Computed values

Calculations on LaAuCo2 (space group R3m) with PBEsol+SOC yield an electronic DOS in a window of about ±0.2 eV centered on the Fermi energy of 0.693 states/eV per atom, a largest local spin magnetic moment μ_spin of 1.518 μ_B and a highest atom-resolved orbital moment mL in absolute value of 0.069 μ_B. With r2SCAN+D3(BJ), we obtain for Sn2VS4Se2 (space group P-3m1, no. 164) an electronic DOS in a window of about ±0.2 eV centered on the Fermi energy of 0.355 states/eV per atom, a spin polarization around the Fermi energy of 93.52 % and a largest local spin magnetic moment μ_spin of 1.505 μ_B. With r²SCAN, we obtain for a (101)-oriented Al5FeMn4 surface (space group P4/mmm, no. 123) (11.0 Å slab) an electronic DOS in a window of about ±0.2 eV centered on the Fermi energy of 0.575 states/eV per atom, a spin polarization around the Fermi energy of -24.22 % and a largest local spin magnetic moment μ_spin of 3.842 μ_B. With r2SCAN+SOC, we obtain for GaTi5 (space group Cmmm, no. 65) an electronic DOS in a window of about ±0.2 eV centered on the Fermi energy of 1.187 states/eV per atom. With LDA, we obtain for C54 titanium disilicide an electronic DOS in a window of about ±0.2 eV centered on the Fermi energy of 0.378 states/eV per atom. Calculations on SnAuSb (space group F-43m, no. 216) with GGA-PBEsol (remark: doubtful) yield an electronic DOS in a window of about ±0.2 eV centered on the Fermi energy of 0.315 states/eV per atom. Calculations on a (010)-oriented ZnZr2Si surface (space group Amm2, no. 38) (5.7 Å slab) with vdW-DF3-opt2 yield an electronic DOS in a window of about ±0.2 eV centered on the Fermi energy of 1.115 states/eV per atom. With HISS, we obtain for In2Al3AsBi4 (space group R3m, no. 160) (in the unit cell of In2Al3AsSb4) an electronic DOS in a window of about ±0.2 eV centered on the Fermi energy of 0.022 states/eV per atom. Calculations on AuAgS2 (space group C2/m, no. 12) ((010)-plane biaxial strain: +2.25%) with r2SCAN+D3(BJ) yield an electronic DOS in a window of about ±0.2 eV centered on the Fermi energy of 0.078 states/eV per atom, a strain-induced change in total energy of 4.094 meV atom⁻¹ and a mean biaxial stress (tension positive) of 1.460 GPa. With GGA-PBEsol, we obtain for Sn4AgAuPd2 (space group P-3m1, no. 164) an electronic DOS in a window of about ±0.2 eV centered on the Fermi energy of 0.376 states/eV per atom. Calculations on Al3CuRu2 (space group Pm, no. 6) (in the unit cell of Ag2CuAl3) with r²SCAN yield an electronic DOS in a window of about ±0.2 eV centered on the Fermi energy of 0.753 states/eV per atom, a Drude plasma energy ħω_p averaged over directions of 2.935 eV and a ρ × λ (directional average) of 15.45 10⁻¹⁶ Ω m². Calculations on YB6 (yttrium hexaboride) (space group Pm-3m, no. 221) (uniaxial strain ε = +3% along [111]) with HSE yield an electronic DOS in a window of about ±0.2 eV centered on the Fermi energy of 0.101 states/eV per atom. With GGA-PBEsol, we obtain for Au2GaAl2 (space group Cmc21) (remark: doubtful) an electronic DOS in a window of about ±0.2 eV centered on the Fermi energy of 0.317 states/eV per atom. With SCAN+rVV10, we obtain for Fe3Pt2Co3 (space group R-3m, no. 166) an electronic DOS in a window of about ±0.2 eV centered on the Fermi energy of 0.654 states/eV per atom, a spin polarization around the Fermi energy of -56.71 % and a largest local spin magnetic moment μ_spin of 3.119 μ_B. With r²SCAN, we obtain for ScHfMo4 (space group F-43m) (at 2.5 GPa) an electronic DOS in a window of about ±0.2 eV centered on the Fermi energy of 0.704 states/eV per atom. Calculations on Sn2In3Ni4Sb (space group P3m1, no. 156) (in the unit cell of Pd4In3Sn2Sb) with OFR2 yield an electronic DOS in a window of about ±0.2 eV centered on the Fermi energy of 0.439 states/eV per atom. Calculations on FeN4 (iron tetranitride) (space group P-1, no. 2) ((001)-plane biaxial strain: -3%) with mBEEF yield an electronic DOS in a window of about ±0.2 eV centered on the Fermi energy of 0.093 states/eV per atom, a largest local spin magnetic moment μ_spin of 0.000 μ_B, a strain-induced change in total energy of 28.42 meV atom⁻¹ and a mean biaxial stress (tension positive) of -20.88 GPa. With HSE, we obtain for a (010)-oriented Ni3Sb2As2 surface (space group P21/c, no. 14) (12.7 Å slab) an electronic DOS in a window of about ±0.2 eV centered on the Fermi energy of 0.401 states/eV per atom. With HSEsol, we obtain for PtInHf4N2 (space group P-6m2, no. 187) an electronic DOS in a window of about ±0.2 eV centered on the Fermi energy of 0.354 states/eV per atom. With r²SCAN, we obtain for Ni3PtCa2 (space group R-3m, no. 166) an electronic DOS in a window of about ±0.2 eV centered on the Fermi energy of 0.840 states/eV per atom, a Drude plasma energy ħω_p averaged over directions of 3.640 eV, an intraband plasma energy for polarisation parallel to the basal plane of 3.473 eV, a Drude ħω_p (c-axis component) of 3.952 eV, a ρ × λ (directional average) of 11.47 10⁻¹⁶ Ω m² and an in-plane ρλ product of 12.32 10⁻¹⁶ Ω m². Calculations on 2H-niobium(IV) selenide (space group P63/mmc, no. 194) with HISS yield an electronic DOS in a window of about ±0.2 eV centered on the Fermi energy of 0.748 states/eV per atom. With r²SCAN, we obtain for a thin (10-11)-oriented layer of SnFe3Ge (film thickness ~8 Å, plane indexed on the ordered lattice, Os replacing the outermost Fe atoms) an electronic DOS in a window of about ±0.2 eV centered on the Fermi energy of 0.523 states/eV per atom, a spin polarization around the Fermi energy of -5.63 % and a largest local spin magnetic moment μ_spin of 2.466 μ_B. Calculations on AgGeSb (space group F-43m, no. 216) (in the unit cell of AgSnSb) with LDA yield an electronic DOS in a window of about ±0.2 eV centered on the Fermi energy of 0.287 states/eV per atom and a ⟨vF⟩ of 6.126 10⁵ m/s. With GGA-PBEsol, we obtain for a (10-10)-oriented Os2Sm surface (space group P63/mmc, no. 194) (13.7 Å slab) an electronic DOS in a window of about ±0.2 eV centered on the Fermi energy of 3.679 states/eV per atom, a spin polarization around the Fermi energy of 71.55 % and a largest local spin magnetic moment μ_spin of 5.620 μ_B.